Compound, Functional, Spacing [Å]
tungsten(110)/aluminum fluoride (112̄0), r2SCAN+rVV10, 2.04
iron(110)/lanthanum aluminate (101̄4), r2SCAN+rVV10, 1.56